DFT results

tetragonal Al4Co5Nb2Ni (I4/mmm) by DFT-r2SCAN → volume of the conventional unit cell (24 atoms) 292.5 Å³, volume per atom 12.19 Å³